Pd3Cd in Pm-3m by BEEF-vdW → unit cell volume 67.49 Å³, number of atoms in the cell 4
Li2TcF6 in No. 164 by PBEsol → unit cell volume 149.0 Å³, number of atoms in the cell 9, volume per atom 16.56 Å³
TlAg4Te3 in P4/mmm by r2SCAN → unit cell volume 216.9 Å³, number of formula units Z 1
CuZn2AlTe4 in No. 42 by SevenNet-0 (machine-learned potential) → unit cell volume (32 atoms) 919.7 Å³